At the r²SCAN level, Fe2AlGe [Fm-3m] shows a volume dependence of the magnetic moment, ∂ln m/∂ln V of 6.66 and an inverse volume compressibility of 114 GPa.
At the r²SCAN level, TiCu$_4$Zn$_5$ [P4/mmm] shows a volume dependence of the magnetic moment, ∂ln m/∂ln V of 1.09 and an inverse volume compressibility of 129 GPa.
At the r²SCAN level, Ni12IrZn3 [P4/mmm] shows a volume dependence of the magnetic moment, ∂ln m/∂ln V of 1.16 and an inverse volume compressibility of 204 GPa.
At the r²SCAN level, ScMnNiP2 [I-4m2] shows a volume dependence of the magnetic moment, ∂ln m/∂ln V of 1.41 and an inverse volume compressibility of 133 GPa.